DFT results

## LiPtIn2 (Fm-3m, cubic)
PET-OMAD-S (machine-learned potential) results
volume of the conventional unit cell: 276.3 Å³
number of atoms in the cell: 16

## beta-MoB2 (R-3m, rhombohedral)
r²SCAN results
volume of the conventional unit cell (hexagonal axes): 164.2 Å³
number of atoms in the cell: 18
volume per atom: 9.120 Å³

## ordered Si0.5Sn0.5 (P-3m1, trigonal)
PBEsol results
volume of the conventional unit cell (8 atoms): 214.9 Å³

## FeAs2 (Pnnm)
r²SCAN results
volume of the conventional unit cell (Z = 2): 90.00 Å³

## Sr3MgO4 (Pm-3m, cubic)
r²SCAN results
volume of the conventional unit cell (8 atoms): 126.0 Å³

## NbZrCN (R3m, rhombohedral)
LDA results
volume of the conventional unit cell (hexagonal axes, Z = 3): 135.2 Å³

## Co3NiMn4 (Im-3m, cubic)
PBEsol results
volume of the conventional unit cell: 181.0 Å³
number of atoms in the cell: 16

## CaIrAl2 (Cmcm)
r²SCAN results
volume of the conventional unit cell: 322.4 Å³
number of atoms in the cell: 16

## MgBePb2As4 (I-4, tetragonal)
r²SCAN+rVV10 results
volume of the conventional unit cell: 412.8 Å³
number of formula units Z: 2

## YSc2N3 (P-3m1, trigonal)
PET-OMAD-S (machine-learned potential) results
volume of the conventional unit cell (Z = 2): 146.0 Å³
volume per atom: 12.17 Å³

## Au2TeS3 (Cc, monoclinic)
r²SCAN results
volume of the conventional unit cell: 615.1 Å³
number of formula units Z: 4
volume per atom: 25.63 Å³

## Zr2TcCu (Fm-3m, cubic)
r²SCAN results
volume of the conventional unit cell (Z = 4): 280.8 Å³

## KLi2BO3 (Pnma, orthorhombic)
r²SCAN results
volume of the conventional unit cell (28 atoms): 325.4 Å³

## Al3NPAs (P3m1, trigonal)
vdW-DF2 results
volume of the conventional unit cell: 226.2 Å³
number of formula units Z: 2

## CaYNi2Ga2 (P4mm)
r²SCAN results
volume of the conventional unit cell (Z = 1): 115.5 Å³

## rhombohedral LaGaO3 (R-3c, rhombohedral)
PET-MAD-S 1.6 (machine-learned potential) results
volume of the conventional unit cell (hexagonal axes, 30 atoms): 352.7 Å³

## CSi3 (R3m, rhombohedral)
r²SCAN results
volume of the conventional unit cell (hexagonal axes): 175.9 Å³
number of atoms in the cell: 12

## NiO (Fm-3m)
PBE+D3 results
remark: D3 may have made this false
volume of the conventional unit cell (Z = 4): 72.48 Å³

## CoWO3(CO3) (R3)
r²SCAN+U+rVV10 results
volume of the conventional unit cell (hexagonal axes): 282.4 Å³
number of formula units Z: 3

## AlRhPdZn (F-43m, cubic)
PET-OMAD-S (machine-learned potential) results
volume of the conventional unit cell (Z = 4): 214.3 Å³

## C40 TaSi2
r²SCANh results
volume of the conventional unit cell: 128.9 Å³
number of atoms in the cell: 9

## TiPSe3 (R-3)
PBE+D3(BJ) results
volume of the conventional unit cell (hexagonal axes, 30 atoms): 634.2 Å³
volume per atom: 21.14 Å³

## PbAl2HfO6 (P4/mmm, tetragonal)
r²SCAN+rVV10 results
volume of the conventional unit cell: 100.5 Å³
number of atoms in the cell: 10

## CsCuAs (C2/m, monoclinic)
r²SCAN results
volume of the conventional unit cell: 377.0 Å³
number of formula units Z: 4

## RuCo4Ag3 (P1, triclinic)
PET-OMat-S (machine-learned potential) results
volume of the conventional unit cell (8 atoms): 111.5 Å³

## ScBr3 (P63/mcm, hexagonal)
r²SCAN+rVV10 results
volume of the conventional unit cell: 249.4 Å³
number of atoms in the cell: 8

## antiperovskite Mg3BiN
r²SCAN results
volume of the conventional unit cell: 84.50 Å³
number of atoms in the cell: 5
volume per atom: 16.90 Å³

## Ga2YBN4 (Cm, monoclinic)
PBEsol results
volume of the conventional unit cell (16 atoms): 181.4 Å³
volume per atom: 11.34 Å³

## Rb2AuF (R-3m, rhombohedral)
SevenNet-l3i5 (machine-learned potential) results
volume of the conventional unit cell (hexagonal axes, 12 atoms): 406.0 Å³
volume per atom: 33.84 Å³

## Ni8Sn (I4/mmm, tetragonal)
HSE03 results
remark: doubtful: it relaxed to a cell whose proportions differ from the given one's by over 8%
volume of the conventional unit cell: 216.9 Å³
number of atoms in the cell: 18

## RbHS (I4/m, tetragonal)
r²SCAN results
volume of the conventional unit cell: 549.3 Å³
number of atoms in the cell: 24
volume per atom: 22.89 Å³

## Nb2MnIr3 (P2/m, monoclinic)
r²SCAN results
volume of the conventional unit cell: 90.96 Å³
number of formula units Z: 1